First-principles data

- orthorhombic Sc2SiO5 in Cmc21: rigid-ion Morse (force field) cell volume (Z = 4) 366.9 Å³
- tetragonal B4NPAs2 in P-4m2: r2SCAN meta-GGA cell volume (Z = 1) 88.83 Å³, volume per atom 11.10 Å³
- monoclinic Sc-Pd-Pt-Zn compound Sc2Pd3PtZn3 in Cm: PET-OMat-S (machine-learned potential) volume of the conventional unit cell (18 atoms) 287.6 Å³, volume per atom 15.98 Å³
- triclinic BaGe2O4 in P-1: r2SCAN meta-GGA unit cell volume (14 atoms) 260.3 Å³
- orthorhombic NaMgVO4 (sodium magnesium vanadium oxide) in Cmcm: r2SCAN meta-GGA cell volume V (Z = 4) 332.1 Å³
- NaCuAl2Te4 in I-4: r2SCAN meta-GGA volume of the unit cell 489.3 Å³, number of atoms in the cell 16
- orthorhombic Mg2Pb4S5Se in Pmm2: MACE-MPA-0 (machine-learned potential) unit-cell volume (12 atoms) 296.1 Å³
- monoclinic PbSn2IF5 in Cm: r2SCAN+rVV10 volume of the conventional unit cell 348.8 Å³, number of atoms in the cell 18
- monoclinic HfWO5 (hafnium tungsten oxide) in Pm: DFT (PBEsol) unit cell volume (7 atoms) 95.25 Å³
- rhombohedral Zr2BiS (zirconium bismuth sulfide) in R-3m: r2SCAN meta-GGA volume of the unit cell (hexagonal axes, 12 atoms) 261.7 Å³, volume per atom 21.81 Å³
- La2TiZnAs2O2 in P-4m2: HSE06 hybrid DFT volume of the unit cell 153.4 Å³, number of atoms in the cell 8, volume per atom 19.17 Å³
- cubic CaSrRu2O6 (calcium strontium ruthenium oxide) in Fm-3m: DFT (PBEsol) unit cell volume 469.6 Å³, number of formula units Z 4
- cubic Ag4Zn2Br3Cl5 in P-43m: r2SCAN meta-GGA cell volume 1360 Å³, number of formula units Z 4, volume per atom 24.29 Å³
- rhombohedral YIn2GaO6 (yttrium indium gallium oxide) in R3: r2SCAN meta-GGA unit cell volume (hexagonal axes, 30 atoms) 367.3 Å³
- Bi2InS4I in C2/m: r2SCAN meta-GGA volume of the unit cell (Z = 2) 443.4 Å³
- hexagonal KCuS (potassium copper sulfide) in P63/mmc: DFT-LDA volume of the conventional unit cell 119.5 Å³, number of formula units Z 2